| Formula | Functional | Remark | Result |
|---|---|---|---|
| β-Al0.25Ga1.75O3/β-Ga2O3 on β-Ga2O3(010) | a dielectric-dependent hybrid + spin-orbit coupling | - | conduction band offset of β-Ga₂O₃ with respect to β-Al₀.₂₅Ga₁.₇₅O₃ -0.221 eV; calculated band gap of β-Al₀.₂₅Ga₁.₇₅O₃ 5.24 eV; calculated band gap of β-Ga₂O₃ 5.04 eV |
| junction between In₀.₃₁₂₅Al₀.₆₈₇₅As and GaAs, strained to GaAs (001) | HSE06 + spin-orbit coupling | - | conduction band offset of GaAs with respect to In₀.₃₁₂₅Al₀.₆₈₇₅As -0.205 eV; valence band offset of In₀.₃₁₂₅Al₀.₆₈₇₅As with respect to GaAs -0.245 eV; calculated band gap of In₀.₃₁₂₅Al₀.₆₈₇₅As 1.754 eV; calculated band gap of GaAs 1.304 eV |
| junction between CdS₀.₄₃₇₅Te₀.₅₆₂₅ and Cd₀.₄₃₇₅Mg₀.₅₆₂₅Te, strained to Cd₀.₄₃₇₅Mg₀.₅₆₂₅Te (001) | HSE06 + spin-orbit coupling | - | conduction band offset of Cd₀.₄₃₇₅Mg₀.₅₆₂₅Te with respect to CdS₀.₄₃₇₅Te₀.₅₆₂₅ 0.841 eV; valence band offset of CdS₀.₄₃₇₅Te₀.₅₆₂₅ with respect to Cd₀.₄₃₇₅Mg₀.₅₆₂₅Te 0.184 eV; calculated band gap of CdS₀.₄₃₇₅Te₀.₅₆₂₅ 1.152 eV; calculated band gap of Cd₀.₄₃₇₅Mg₀.₅₆₂₅Te 2.177 eV |
| junction between SrSnO₃ and KNbO₃, strained to SrSnO₃ (001) | a dielectric-dependent hybrid + spin-orbit coupling | this method failed a lab check: barrier for electrons | conduction band offset of KNbO₃ with respect to SrSnO₃ -0.751 eV |
| junction between In₀.₀₆₂₅Ga₀.₉₃₇₅Sb and InAs₀.₈₇₅Sb₀.₁₂₅, strained to In₀.₀₆₂₅Ga₀.₉₃₇₅Sb (001) | HSE06 + spin-orbit coupling | - | conduction band offset of InAs₀.₈₇₅Sb₀.₁₂₅ with respect to In₀.₀₆₂₅Ga₀.₉₃₇₅Sb -0.785 eV; valence band offset of In₀.₀₆₂₅Ga₀.₉₃₇₅Sb with respect to InAs₀.₈₇₅Sb₀.₁₂₅ 0.437 eV; calculated band gap of In₀.₀₆₂₅Ga₀.₉₃₇₅Sb 0.478 eV; calculated band gap of InAs₀.₈₇₅Sb₀.₁₂₅ 0.131 eV |
| junction between In₀.₁₈₇₅Al₀.₂₅Ga₀.₅₆₂₅As and In₀.₁₂₅Al₀.₁₈₇₅Ga₀.₆₈₇₅As, strained to AlP₀.₆₈₇₅Sb₀.₃₁₂₅ (001) | HSE06 + spin-orbit coupling | - | conduction band offset of In₀.₁₂₅Al₀.₁₈₇₅Ga₀.₆₈₇₅As with respect to In₀.₁₈₇₅Al₀.₂₅Ga₀.₅₆₂₅As -0.0279 eV; valence band offset of In₀.₁₈₇₅Al₀.₂₅Ga₀.₅₆₂₅As with respect to In₀.₁₂₅Al₀.₁₈₇₅Ga₀.₆₈₇₅As -0.0210 eV; calculated band gap of In₀.₁₈₇₅Al₀.₂₅Ga₀.₅₆₂₅As 1.41 eV; calculated band gap of In₀.₁₂₅Al₀.₁₈₇₅Ga₀.₆₈₇₅As 1.36 eV |
| junction between Ba₀.₅Sr₀.₅Zr₀.₇₅Ti₀.₂₅O₃ and PbZr₀.₅Sn₀.₅O₃, strained to Ba₀.₅Sr₀.₅Zr₀.₇₅Ti₀.₂₅O₃ (001) | a dielectric-dependent hybrid + spin-orbit coupling | this method failed a lab check: barrier for electrons | conduction band offset of PbZr₀.₅Sn₀.₅O₃ with respect to Ba₀.₅Sr₀.₅Zr₀.₇₅Ti₀.₂₅O₃ -0.033 eV |
| junction between MgTe and Hg₀.₄₃₇₅Zn₀.₁₂₅Cd₀.₄₃₇₅Te, strained to CdTe (001) | HSE06 + spin-orbit coupling | - | conduction band offset of Hg₀.₄₃₇₅Zn₀.₁₂₅Cd₀.₄₃₇₅Te with respect to MgTe -1.497 eV; valence band offset of MgTe with respect to Hg₀.₄₃₇₅Zn₀.₁₂₅Cd₀.₄₃₇₅Te -0.903 eV; calculated band gap of MgTe 2.935 eV; calculated band gap of Hg₀.₄₃₇₅Zn₀.₁₂₅Cd₀.₄₃₇₅Te 0.535 eV |
| junction between ZnS₀.₅₆₂₅Te₀.₄₃₇₅ and ZnSe, strained to GaAs (001) | HSE06 + spin-orbit coupling | - | conduction band offset of ZnSe with respect to ZnS₀.₅₆₂₅Te₀.₄₃₇₅ -0.327 eV; valence band offset of ZnS₀.₅₆₂₅Te₀.₄₃₇₅ with respect to ZnSe 0.446 eV; calculated band gap of ZnS₀.₅₆₂₅Te₀.₄₃₇₅ 2.200 eV; calculated band gap of ZnSe 2.318 eV |
| InAs0.1875P0.8125/In0.8125Ga0.1875As0.3125P0.6875 on InP(001) | HSE06 + spin-orbit coupling | - | conduction band offset of In₀.₈₁₂₅Ga₀.₁₈₇₅As₀.₃₁₂₅P₀.₆₈₇₅ with respect to InAs₀.₁₈₇₅P₀.₈₁₂₅ -0.020 eV; valence band offset of InAs₀.₁₈₇₅P₀.₈₁₂₅ with respect to In₀.₈₁₂₅Ga₀.₁₈₇₅As₀.₃₁₂₅P₀.₆₈₇₅ -0.049 eV; calculated band gap of InAs₀.₁₈₇₅P₀.₈₁₂₅ 1.166 eV; calculated band gap of In₀.₈₁₂₅Ga₀.₁₈₇₅As₀.₃₁₂₅P₀.₆₈₇₅ 1.097 eV |
| junction between InP and InAs₀.₂₅P₀.₇₅, strained to InP (110) | HSE06 + spin-orbit coupling | - | conduction band offset of InAs₀.₂₅P₀.₇₅ with respect to InP -0.086 eV; valence band offset of InP with respect to InAs₀.₂₅P₀.₇₅ -0.185 eV; calculated band gap of InP 1.384 eV; calculated band gap of InAs₀.₂₅P₀.₇₅ 1.114 eV |
| junction between Zn₀.₈₇₅Cd₀.₁₂₅Se and Al₀.₆₂₅Ga₀.₃₇₅As₀.₅P₀.₅, strained to GaAs (110) | HSE06 + spin-orbit coupling | this method failed a lab check: barrier for electrons | conduction band offset of Al₀.₆₂₅Ga₀.₃₇₅As₀.₅P₀.₅ with respect to Zn₀.₈₇₅Cd₀.₁₂₅Se 0.245 eV |
| junction between InSb and In₀.₇₅Al₀.₂₅Sb, strained to InP₀.₁₈₇₅Sb₀.₈₁₂₅ (110) | HSE06 + spin-orbit coupling | - | conduction band offset of In₀.₇₅Al₀.₂₅Sb with respect to InSb 0.223 eV; calculated band gap of In₀.₇₅Al₀.₂₅Sb 0.553 eV |
| junction between In₀.₁₂₅Ga₀.₈₇₅P and AlAs₀.₁₂₅P₀.₈₇₅, strained to GaP (001) | HSE06 + spin-orbit coupling | - | conduction band offset of AlAs₀.₁₂₅P₀.₈₇₅ with respect to In₀.₁₂₅Ga₀.₈₇₅P -0.562 eV; valence band offset of In₀.₁₂₅Ga₀.₈₇₅P with respect to AlAs₀.₁₂₅P₀.₈₇₅ 0.530 eV; calculated band gap of In₀.₁₂₅Ga₀.₈₇₅P 2.106 eV; calculated band gap of AlAs₀.₁₂₅P₀.₈₇₅ 2.074 eV |
| junction between In₀.₉₃₇₅Al₀.₀₆₂₅As₀.₉₃₇₅Sb₀.₀₆₂₅ and In₀.₈₁₂₅Al₀.₁₈₇₅As₀.₇₅Sb₀.₂₅, strained to GaSb (001) | HSE06 + spin-orbit coupling | - | conduction band offset of In₀.₈₁₂₅Al₀.₁₈₇₅As₀.₇₅Sb₀.₂₅ with respect to In₀.₉₃₇₅Al₀.₀₆₂₅As₀.₉₃₇₅Sb₀.₀₆₂₅ 0.208 eV; valence band offset of In₀.₉₃₇₅Al₀.₀₆₂₅As₀.₉₃₇₅Sb₀.₀₆₂₅ with respect to In₀.₈₁₂₅Al₀.₁₈₇₅As₀.₇₅Sb₀.₂₅ -0.0723 eV; calculated band gap of In₀.₉₃₇₅Al₀.₀₆₂₅As₀.₉₃₇₅Sb₀.₀₆₂₅ 0.298 eV; calculated band gap of In₀.₈₁₂₅Al₀.₁₈₇₅As₀.₇₅Sb₀.₂₅ 0.434 eV |
| junction between BaTiO₃ and YSc₀.₅In₀.₅O₃, strained to Ba₀.₅Sr₀.₅TiO₃ (001) | a dielectric-dependent hybrid + spin-orbit coupling | this method failed a lab check: barrier for electrons | conduction band offset of YSc₀.₅In₀.₅O₃ with respect to BaTiO₃ 2.80 eV |
| junction between Si₀.₁₅₆₂₅Ge₀.₈₄₃₇₅ and Si₀.₇₈₁₂₅Ge₀.₂₁₈₇₅, strained to Si (001) | HSE06 + spin-orbit coupling | - | conduction band offset of Si₀.₇₈₁₂₅Ge₀.₂₁₈₇₅ with respect to Si₀.₁₅₆₂₅Ge₀.₈₄₃₇₅ -0.252 eV; valence band offset of Si₀.₁₅₆₂₅Ge₀.₈₄₃₇₅ with respect to Si₀.₇₈₁₂₅Ge₀.₂₁₈₇₅ 0.656 eV; calculated band gap of Si₀.₁₅₆₂₅Ge₀.₈₄₃₇₅ 0.552 eV; calculated band gap of Si₀.₇₈₁₂₅Ge₀.₂₁₈₇₅ 0.956 eV |
| junction between Cd₀.₅₆₂₅Mg₀.₄₃₇₅Te and Cd₀.₂₅Mg₀.₇₅Te, strained to Hg₀.₃₁₂₅Mg₀.₆₈₇₅Te (001) | HSE06 + spin-orbit coupling | - | conduction band offset of Cd₀.₂₅Mg₀.₇₅Te with respect to Cd₀.₅₆₂₅Mg₀.₄₃₇₅Te 0.291 eV; valence band offset of Cd₀.₅₆₂₅Mg₀.₄₃₇₅Te with respect to Cd₀.₂₅Mg₀.₇₅Te 0.215 eV; calculated band gap of Cd₀.₅₆₂₅Mg₀.₄₃₇₅Te 1.97 eV; calculated band gap of Cd₀.₂₅Mg₀.₇₅Te 2.47 eV |
| Al0.4375Ga0.5625As0.9375Sb0.0625/Al0.25Ga0.75As0.625Sb0.375 on InP(001) | HSE06 + spin-orbit coupling | - | conduction band offset of Al₀.₂₅Ga₀.₇₅As₀.₆₂₅Sb₀.₃₇₅ with respect to Al₀.₄₃₇₅Ga₀.₅₆₂₅As₀.₉₃₇₅Sb₀.₀₆₂₅ -0.009 eV; valence band offset of Al₀.₄₃₇₅Ga₀.₅₆₂₅As₀.₉₃₇₅Sb₀.₀₆₂₅ with respect to Al₀.₂₅Ga₀.₇₅As₀.₆₂₅Sb₀.₃₇₅ -0.252 eV; calculated band gap of Al₀.₄₃₇₅Ga₀.₅₆₂₅As₀.₉₃₇₅Sb₀.₀₆₂₅ 1.246 eV; calculated band gap of Al₀.₂₅Ga₀.₇₅As₀.₆₂₅Sb₀.₃₇₅ 0.985 eV |
| junction between Al₀.₁₂₅Ga₀.₈₇₅Sb and InAs, strained to GaSb (110) | HSE06 + spin-orbit coupling | - | conduction band offset of InAs with respect to Al₀.₁₂₅Ga₀.₈₇₅Sb -1.010 eV; valence band offset of Al₀.₁₂₅Ga₀.₈₇₅Sb with respect to InAs 0.550 eV; calculated band gap of Al₀.₁₂₅Ga₀.₈₇₅Sb 0.714 eV; calculated band gap of InAs 0.253 eV |
| Si0.09375Ge0.90625/ZnS0.5Se0.125Te0.375 on Ge(110) | HSE06 + spin-orbit coupling | this method failed a lab check: barrier for electrons | conduction band offset of ZnS₀.₅Se₀.₁₂₅Te₀.₃₇₅ with respect to Si₀.₀₉₃₇₅Ge₀.₉₀₆₂₅ 0.275 eV |
| junction between In₀.₁₂₅Ga₀.₈₇₅As and In₀.₁₂₅Al₀.₃₁₂₅Ga₀.₅₆₂₅As, strained to InP (001) | HSE06 + spin-orbit coupling | - | conduction band offset of In₀.₁₂₅Al₀.₃₁₂₅Ga₀.₅₆₂₅As with respect to In₀.₁₂₅Ga₀.₈₇₅As 0.316 eV; valence band offset of In₀.₁₂₅Ga₀.₈₇₅As with respect to In₀.₁₂₅Al₀.₃₁₂₅Ga₀.₅₆₂₅As 0.174 eV; calculated band gap of In₀.₁₂₅Ga₀.₈₇₅As 0.616 eV; calculated band gap of In₀.₁₂₅Al₀.₃₁₂₅Ga₀.₅₆₂₅As 1.11 eV |
| junction between β-Al₀.₅In₀.₅GaO₃ and β-AlGaO₃, strained to β-Ga₂O₃ (001) | a dielectric-dependent hybrid + spin-orbit coupling | - | conduction band offset of β-AlGaO₃ with respect to β-Al₀.₅In₀.₅GaO₃ 0.924 eV; calculated band gap of β-Al₀.₅In₀.₅GaO₃ 4.815 eV; calculated band gap of β-AlGaO₃ 6.044 eV |
| junction between BiScO₃ and PbHfO₃, strained to PbHfO₃ (001) | a dielectric-dependent hybrid + spin-orbit coupling | this method failed a lab check: barrier for electrons | conduction band offset of PbHfO₃ with respect to BiScO₃ 0.241 eV |
| junction between In₀.₁₈₇₅Ga₀.₈₁₂₅Sb and In₀.₂₅Al₀.₇₅As₀.₃₁₂₅Sb₀.₆₈₇₅, strained to GaSb (001) | HSE06 + spin-orbit coupling | - | conduction band offset of In₀.₂₅Al₀.₇₅As₀.₃₁₂₅Sb₀.₆₈₇₅ with respect to In₀.₁₈₇₅Ga₀.₈₁₂₅Sb 0.465 eV; valence band offset of In₀.₁₈₇₅Ga₀.₈₁₂₅Sb with respect to In₀.₂₅Al₀.₇₅As₀.₃₁₂₅Sb₀.₆₈₇₅ 0.529 eV; calculated band gap of In₀.₁₈₇₅Ga₀.₈₁₂₅Sb 0.425 eV; calculated band gap of In₀.₂₅Al₀.₇₅As₀.₃₁₂₅Sb₀.₆₈₇₅ 1.42 eV |
| junction between GaAs₀.₃₇₅Sb₀.₆₂₅ and Al₀.₅Ga₀.₅As₀.₈₇₅Sb₀.₁₂₅, strained to InAs₀.₁₈₇₅P₀.₈₁₂₅ (001) | HSE06 + spin-orbit coupling | - | conduction band offset of Al₀.₅Ga₀.₅As₀.₈₇₅Sb₀.₁₂₅ with respect to GaAs₀.₃₇₅Sb₀.₆₂₅ 0.157 eV; valence band offset of GaAs₀.₃₇₅Sb₀.₆₂₅ with respect to Al₀.₅Ga₀.₅As₀.₈₇₅Sb₀.₁₂₅ 0.445 eV; calculated band gap of GaAs₀.₃₇₅Sb₀.₆₂₅ 0.625 eV; calculated band gap of Al₀.₅Ga₀.₅As₀.₈₇₅Sb₀.₁₂₅ 1.23 eV |
| junction between InAs and In₀.₃₁₂₅Al₀.₂₅Ga₀.₄₃₇₅As₀.₁₂₅Sb₀.₈₇₅, strained to InAs₀.₆₈₇₅Sb₀.₃₁₂₅ (110) | HSE06 + spin-orbit coupling | a layer has next to no gap | conduction band offset of In₀.₃₁₂₅Al₀.₂₅Ga₀.₄₃₇₅As₀.₁₂₅Sb₀.₈₇₅ with respect to InAs 0.960 eV; valence band offset of InAs with respect to In₀.₃₁₂₅Al₀.₂₅Ga₀.₄₃₇₅As₀.₁₂₅Sb₀.₈₇₅ -0.384 eV; calculated band gap of InAs 0.005 eV; calculated band gap of In₀.₃₁₂₅Al₀.₂₅Ga₀.₄₃₇₅As₀.₁₂₅Sb₀.₈₇₅ 0.581 eV |
| junction between Al₀.₂₅Ga₀.₇₅N and Al₀.₈₇₅Ga₀.₁₂₅N, strained to AlN (0001) | HSE06 + spin-orbit coupling | - | conduction band offset of Al₀.₈₇₅Ga₀.₁₂₅N with respect to Al₀.₂₅Ga₀.₇₅N 0.877 eV; calculated band gap of Al₀.₂₅Ga₀.₇₅N 3.856 eV; calculated band gap of Al₀.₈₇₅Ga₀.₁₂₅N 5.327 eV |
| junction between In₀.₁₂₅Al₀.₈₇₅As₀.₈₇₅P₀.₁₂₅ and AlAs, strained to AlAs₀.₉₃₇₅Sb₀.₀₆₂₅ (001) | HSE06 + spin-orbit coupling | - | conduction band offset of AlAs with respect to In₀.₁₂₅Al₀.₈₇₅As₀.₈₇₅P₀.₁₂₅ -0.0219 eV; valence band offset of In₀.₁₂₅Al₀.₈₇₅As₀.₈₇₅P₀.₁₂₅ with respect to AlAs 0.0343 eV; calculated band gap of In₀.₁₂₅Al₀.₈₇₅As₀.₈₇₅P₀.₁₂₅ 1.93 eV; calculated band gap of AlAs 1.95 eV |
| junction between Si₀.₅₉₃₇₅Ge₀.₄₀₆₂₅ and Si₀.₈₁₂₅Ge₀.₁₈₇₅, strained to Si₀.₅Ge₀.₅ (001) | HSE06 + spin-orbit coupling | - | conduction band offset of Si₀.₈₁₂₅Ge₀.₁₈₇₅ with respect to Si₀.₅₉₃₇₅Ge₀.₄₀₆₂₅ -0.195 eV; valence band offset of Si₀.₅₉₃₇₅Ge₀.₄₀₆₂₅ with respect to Si₀.₈₁₂₅Ge₀.₁₈₇₅ 0.120 eV; calculated band gap of Si₀.₅₉₃₇₅Ge₀.₄₀₆₂₅ 0.924 eV; calculated band gap of Si₀.₈₁₂₅Ge₀.₁₈₇₅ 0.849 eV |
| junction between Al₀.₃₇₅Ga₀.₆₂₅N and Al₀.₅₆₂₅Ga₀.₄₃₇₅N, strained to AlN (0001) | HSE06 + spin-orbit coupling | - | conduction band offset of Al₀.₅₆₂₅Ga₀.₄₃₇₅N with respect to Al₀.₃₇₅Ga₀.₆₂₅N 0.237 eV; calculated band gap of Al₀.₃₇₅Ga₀.₆₂₅N 4.133 eV; calculated band gap of Al₀.₅₆₂₅Ga₀.₄₃₇₅N 4.539 eV |
| junction between BaZr₀.₅Ti₀.₅O₃ and PbSnO₃, strained to PbSnO₃ (001) | a dielectric-dependent hybrid + spin-orbit coupling | this method failed a lab check: barrier for electrons | conduction band offset of PbSnO₃ with respect to BaZr₀.₅Ti₀.₅O₃ -0.559 eV |